Computed values

According to r2SCAN with spin–orbit coupling, Ag2BeSnSe4 (I-42m, No. 121) (remark: The undoped crystal's own electrons and holes change the coefficient by 10 μV/K or more up to 10¹⁸ per cm³ at 300 K, up to 10¹⁹ at 600 K and up to 10²⁰ at 900 K, and the second set's often at heavier doping and lower temperature too. Those values, of which some even have their sign reversed, hang on the gap, and on giving electrons and holes the same relaxation time. r2SCAN usually makes a gap too narrow. HSE06 gives these bands a gap of 0.64 eV) has an undoped thermopower S at 300 K with relaxation time inversely proportional to the DOS of -245 uV/K, an undoped thermopower S at 600 K with relaxation time inversely proportional to the DOS of -118 uV/K and an undoped thermopower S at 900 K with relaxation time inversely proportional to the DOS of -78 uV/K.
At the HSE06 with spin–orbit coupling level, AuPS4 (P-1, No. 2) shows an undoped thermopower S at 900 K with relaxation time inversely proportional to the DOS of -112 uV/K.
At the r2SCAN with spin–orbit coupling level, Li2AgSn2 (I41/amd, No. 141) (remark: The undoped crystal's own electrons and holes change the coefficient by 10 μV/K or more up to 10²¹ per cm³ at 300 K, up to 10²¹ at 600 K and up to 10²¹ at 900 K, and the second set's often at heavier doping and lower temperature too. Those values hang on the overlap, and on giving electrons and holes the same relaxation time. r2SCAN can close a real gap) shows an undoped thermopower S at 600 K with relaxation time inversely proportional to the DOS of -11 uV/K and an undoped thermopower S at 900 K with relaxation time inversely proportional to the DOS of -12 uV/K.
At the HSE06 with spin–orbit coupling level, chalcopyrite BeSnAs2 (I-42d) shows an undoped thermopower S at 600 K with relaxation time inversely proportional to the DOS of 305 uV/K and an undoped thermopower S at 900 K with relaxation time inversely proportional to the DOS of 185 uV/K.
At the r2SCAN with spin–orbit coupling level, Cu4HfTe4 (I-42m, No. 121) (remark: The undoped crystal's own electrons and holes change the coefficient by 10 μV/K or more up to 10¹⁸ per cm³ at 900 K, and the second set's often at heavier doping and lower temperature too. Those values hang on the gap, and on giving electrons and holes the same relaxation time. r2SCAN usually makes a gap too narrow. HSE06 gives these bands a gap of 1.88 eV) shows an undoped thermopower S at 900 K with relaxation time inversely proportional to the DOS of 132 uV/K.
According to HSE06 with spin–orbit coupling, CuAu-ordered InGaP2 (P-4m2) has an undoped thermopower S at 900 K with relaxation time inversely proportional to the DOS of -932 uV/K.
According to HSE06 with spin–orbit coupling, BaAuTeF (P4/nmm, No. 129) has an undoped thermopower S at 900 K with relaxation time inversely proportional to the DOS of -455 uV/K.
At the r2SCAN with spin–orbit coupling level, YAuGe (P63mc) (remark: The undoped crystal's own electrons and holes change the coefficient by 10 μV/K or more up to 10²⁰ per cm³ at 300 K, up to 10²⁰ at 600 K and up to 10²⁰ at 900 K, and the second set's often at heavier doping and lower temperature too. Those values, of which some even have their sign reversed, hang on the overlap, and on giving electrons and holes the same relaxation time. r2SCAN can close a real gap. HSE06 gives these bands no gap) shows an undoped thermopower S at 300 K with relaxation time inversely proportional to the DOS of 99 uV/K, an undoped thermopower S at 600 K with relaxation time inversely proportional to the DOS of 62 uV/K and an undoped thermopower S at 900 K with relaxation time inversely proportional to the DOS of 48 uV/K.
At the HSE06 with spin–orbit coupling level, β-BaCu4S3 shows an undoped thermopower S at 600 K with relaxation time inversely proportional to the DOS of -460 uV/K and an undoped thermopower S at 900 K with relaxation time inversely proportional to the DOS of -330 uV/K.
At the r2SCAN with spin–orbit coupling level, CaAs (P-62m) (remark: The undoped crystal's own electrons and holes change the coefficient by 10 μV/K or more up to 10¹⁹ per cm³ at 300 K, up to 10²⁰ at 600 K and up to 10²⁰ at 900 K, and the second set's often at heavier doping and lower temperature too. Those values, of which some even have their sign reversed, hang on the gap, and on giving electrons and holes the same relaxation time. r2SCAN can close a real gap. HSE06 gives these bands a gap of 0.27 eV) shows an undoped thermopower S at 300 K with relaxation time inversely proportional to the DOS of -52 uV/K, an undoped thermopower S at 600 K with relaxation time inversely proportional to the DOS of -55 uV/K and an undoped thermopower S at 900 K with relaxation time inversely proportional to the DOS of -65 uV/K.
According to r2SCAN with spin–orbit coupling, Cu2MgSnTe4 (I-4, No. 82) (remark: The undoped crystal's own electrons and holes change the coefficient by 10 μV/K or more up to 10¹⁹ per cm³ at 300 K, up to 10²⁰ at 600 K and up to 10²⁰ at 900 K, and the second set's often at heavier doping and lower temperature too. Those values, of which some even have their sign reversed, hang on the gap, and on giving electrons and holes the same relaxation time. r2SCAN usually makes a gap too narrow. HSE06 gives these bands a gap of 0.54 eV) has an undoped thermopower S at 300 K with relaxation time inversely proportional to the DOS of -149 uV/K, an undoped thermopower S at 600 K with relaxation time inversely proportional to the DOS of -105 uV/K and an undoped thermopower S at 900 K with relaxation time inversely proportional to the DOS of -76 uV/K.
At the r2SCAN with spin–orbit coupling level, rhombohedral perovskite HgTiO3 (R-3c, No. 167) shows an undoped thermopower S at 900 K with relaxation time inversely proportional to the DOS of -967 uV/K.
At the r2SCAN with spin–orbit coupling level, GeSi7 (P-43m) (remark: The undoped crystal's own electrons and holes change the coefficient by 10 μV/K or more up to 10¹⁸ per cm³ at 600 K and up to 10¹⁹ at 900 K, and the second set's often at heavier doping and lower temperature too. Those values hang on the gap, and on giving electrons and holes the same relaxation time. r2SCAN usually makes a gap too narrow. HSE06 gives these bands a gap of 0.94 eV) shows an undoped thermopower S at 300 K with relaxation time inversely proportional to the DOS of -499 uV/K, an undoped thermopower S at 600 K with relaxation time inversely proportional to the DOS of -181 uV/K and an undoped thermopower S at 900 K with relaxation time inversely proportional to the DOS of -63 uV/K.
At the HSE06 with spin–orbit coupling level, HfAuIn (F-43m, No. 216) shows an undoped thermopower S at 300 K with relaxation time inversely proportional to the DOS of -738 uV/K, an undoped thermopower S at 600 K with relaxation time inversely proportional to the DOS of -389 uV/K and an undoped thermopower S at 900 K with relaxation time inversely proportional to the DOS of -276 uV/K.
According to r2SCAN with spin–orbit coupling, skutterudite IrP3 (remark: The undoped crystal's own electrons and holes change the coefficient by 10 μV/K or more up to 10¹⁸ per cm³ at 600 K and up to 10¹⁹ at 900 K, and the second set's often at heavier doping and lower temperature too. Those values hang on the gap, and on giving electrons and holes the same relaxation time. r2SCAN usually makes a gap too narrow. HSE06 gives these bands a gap of 0.78 eV) has an undoped thermopower S at 300 K with relaxation time inversely proportional to the DOS of 564 uV/K, an undoped thermopower S at 600 K with relaxation time inversely proportional to the DOS of 266 uV/K and an undoped thermopower S at 900 K with relaxation time inversely proportional to the DOS of 177 uV/K.
At the r2SCAN with spin–orbit coupling level, 3R-Lu2CCl2 (remark: The undoped crystal's own electrons and holes change the coefficient by 10 μV/K or more up to 10¹⁹ per cm³ at 900 K, and the second set's often at heavier doping and lower temperature too. Those values hang on the gap, and on giving electrons and holes the same relaxation time. r2SCAN usually makes a gap too narrow. HSE06 gives these bands a gap of 1.68 eV) shows an undoped thermopower S at 600 K with relaxation time inversely proportional to the DOS of -973 uV/K and an undoped thermopower S at 900 K with relaxation time inversely proportional to the DOS of -680 uV/K.
At the HSE06 with spin–orbit coupling level, TiAl3-type NbGa3 shows an undoped thermopower S at 300 K with relaxation time inversely proportional to the DOS of -32 uV/K, an undoped thermopower S at 600 K with relaxation time inversely proportional to the DOS of -40 uV/K and an undoped thermopower S at 900 K with relaxation time inversely proportional to the DOS of -36 uV/K.
According to HSE06 with spin–orbit coupling, pseudocubic Si3P4 (P-43m, No. 215) has an undoped thermopower S at 600 K with relaxation time inversely proportional to the DOS of -586 uV/K and an undoped thermopower S at 900 K with relaxation time inversely proportional to the DOS of -435 uV/K.
At the r2SCAN with spin–orbit coupling level, NaTaN2 (R-3m, No. 166) shows an undoped thermopower S at 900 K with relaxation time inversely proportional to the DOS of 387 uV/K.
According to r2SCAN with spin–orbit coupling, BaAu2SnS4 (C2221, No. 20) (remark: The undoped crystal's own electrons and holes change the coefficient by 10 μV/K or more up to 10¹⁸ per cm³ at 900 K, and the second set's often at heavier doping and lower temperature too. Those values hang on the gap, and on giving electrons and holes the same relaxation time. r2SCAN usually makes a gap too narrow. HSE06 gives these bands a gap of 1.40 eV) has an undoped thermopower S at 600 K with relaxation time inversely proportional to the DOS of -299 uV/K and an undoped thermopower S at 900 K with relaxation time inversely proportional to the DOS of -169 uV/K.
At the HSE06 with spin–orbit coupling level, BaIr2B2 (I4/mmm, No. 139) shows an undoped thermopower S at 300 K with relaxation time inversely proportional to the DOS of 3 uV/K, an undoped thermopower S at 600 K with relaxation time inversely proportional to the DOS of 5 uV/K and an undoped thermopower S at 900 K with relaxation time inversely proportional to the DOS of 7 uV/K.
At the HSE06 with spin–orbit coupling level, AgInTeS (Cc, No. 9) shows an undoped thermopower S at 600 K with relaxation time inversely proportional to the DOS of -920 uV/K and an undoped thermopower S at 900 K with relaxation time inversely proportional to the DOS of -613 uV/K.
At the HSE06 with spin–orbit coupling level, SnSe5 (C2/m, No. 12) shows an undoped thermopower S at 600 K with relaxation time inversely proportional to the DOS of -575 uV/K and an undoped thermopower S at 900 K with relaxation time inversely proportional to the DOS of -406 uV/K.
According to r2SCAN with spin–orbit coupling, Sr4(CN2)N2 (Pnma, No. 62) (remark: The undoped crystal's own electrons and holes change the coefficient by 10 μV/K or more up to 10¹⁸ per cm³ at 900 K, and the second set's often at heavier doping and lower temperature too. Those values hang on the gap, and on giving electrons and holes the same relaxation time. r2SCAN usually makes a gap too narrow; The holes are so heavy that they may hop rather than move in bands, which the calculation assumes) has an undoped thermopower S at 900 K with relaxation time inversely proportional to the DOS of -817 uV/K.
According to r2SCAN with spin–orbit coupling, Sc2TiRh5B2 (P4/mbm, No. 127) (remark: The undoped crystal's own electrons and holes change the coefficient by 10 μV/K or more up to 10²¹ per cm³ at 300 K, up to 10²¹ at 600 K and up to 10²¹ at 900 K, and the second set's often at heavier doping and lower temperature too. Those values, of which some even have their sign reversed, hang on the overlap, and on giving electrons and holes the same relaxation time. r2SCAN can close a real gap) has an undoped thermopower S at 300 K with relaxation time inversely proportional to the DOS of 7 uV/K, an undoped thermopower S at 600 K with relaxation time inversely proportional to the DOS of 8 uV/K and an undoped thermopower S at 900 K with relaxation time inversely proportional to the DOS of 8 uV/K.
According to r2SCAN with spin–orbit coupling, Sr2HfS4 (Pbam, No. 55) has an undoped thermopower S at 900 K with relaxation time inversely proportional to the DOS of -187 uV/K.
According to r2SCAN with spin–orbit coupling, Ag3SbSe4 (I-42m, No. 121) (remark: The undoped crystal's own electrons and holes change the coefficient by 10 μV/K or more up to 10¹⁹ per cm³ at 300 K, up to 10²⁰ at 600 K and up to 10²⁰ at 900 K, and the second set's often at heavier doping and lower temperature too. Those values, of which some even have their sign reversed, hang on the gap, and on giving electrons and holes the same relaxation time. r2SCAN can close a real gap. HSE06 gives these bands a gap of 0.45 eV) has an undoped thermopower S at 300 K with relaxation time inversely proportional to the DOS of -37 uV/K, an undoped thermopower S at 600 K with relaxation time inversely proportional to the DOS of -25 uV/K and an undoped thermopower S at 900 K with relaxation time inversely proportional to the DOS of -14 uV/K.
According to r2SCAN with spin–orbit coupling, NbPtGa (F-43m, No. 216) (remark: The undoped crystal's own electrons and holes change the coefficient by 10 μV/K or more up to 10¹⁸ per cm³ at 600 K and up to 10¹⁹ at 900 K, and the second set's often at heavier doping and lower temperature too. Those values hang on the gap, and on giving electrons and holes the same relaxation time. HSE06 gives these bands a gap of 0.92 eV) has an undoped thermopower S at 300 K with relaxation time inversely proportional to the DOS of -289 uV/K, an undoped thermopower S at 600 K with relaxation time inversely proportional to the DOS of -316 uV/K and an undoped thermopower S at 900 K with relaxation time inversely proportional to the DOS of -248 uV/K.
According to r2SCAN with spin–orbit coupling, K4SrU3O12 (Im-3m, No. 229) has an undoped thermopower S at 900 K with relaxation time inversely proportional to the DOS of 993 uV/K.
According to HSE06 with spin–orbit coupling, CuCd2GaTe4 (I-42m, No. 121) has an undoped thermopower S at 600 K with relaxation time inversely proportional to the DOS of -909 uV/K and an undoped thermopower S at 900 K with relaxation time inversely proportional to the DOS of -604 uV/K.
At the r2SCAN with spin–orbit coupling level, montroydite (HgO) (Pnma) shows an undoped thermopower S at 900 K with relaxation time inversely proportional to the DOS of -693 uV/K.
According to r2SCAN with spin–orbit coupling, Zr3Pt4Sb4 (I-42m, No. 121) (remark: The undoped crystal's own electrons and holes change the coefficient by 10 μV/K or more up to 10¹⁸ per cm³ at 900 K, and the second set's often at heavier doping and lower temperature too. Those values hang on the gap, and on giving electrons and holes the same relaxation time. HSE06 gives these bands a gap of 1.31 eV) has an undoped thermopower S at 600 K with relaxation time inversely proportional to the DOS of -104 uV/K and an undoped thermopower S at 900 K with relaxation time inversely proportional to the DOS of -104 uV/K.